## hexagonal GaN, germanium–aluminum complex (Ge_Ga–Al_Ga)
HSE06 hybrid DFT results
remark: shallow levels aren't counted
only stable charge state: 1 e

## CuAu-I ordered InGaAs2, vacancy–zinc complex (V_In–Zn_Ga), an ordered alloy
HSE06 hybrid DFT results
remark: Zn_Ga–v_In(0) can rearrange into a lower defect; the host may rearrange around Zn_Ga–v_In(0); shallow levels aren't counted
only stable charge state: 0 e